First-principles data

## RbCr5Te8 (C2/m)
DFT (r2SCAN) results
max. atomic moment: 3.22 Bohr magnetons
spontaneous magnetization: 0.45 T
modulus of the electron spin polarization P(EF): 99 %
FM stabilisation energy against the most favourable competing order: 12 meV per magnetic atom

## tetragonal MnScO4 (I41/amd)
r²SCAN+U results
max. atomic moment: 1.53 Bohr magnetons
spontaneous magnetization: 0.00 T
FM stabilisation energy against the most favourable competing order: -7 meV per magnetic atom